Calculated properties

HSE12s predicts that Cu1 Ge3 Sr1 in I4mm has a theoretical band gap of 0.0 eV.

HSE06 with spin–orbit coupling gives holes in RhTaO4 in I41md a Seebeck coefficient at 900 K (doping 1e+18 per cm³) of 756 μV/K, a Seebeck coefficient at 900 K (doping 1e+19 per cm³) of 558 μV/K, a Seebeck coefficient at 900 K (doping 1e+20 per cm³) of 361 μV/K and a Seebeck coefficient at 900 K (doping 1e+21 per cm³) of 175 μV/K.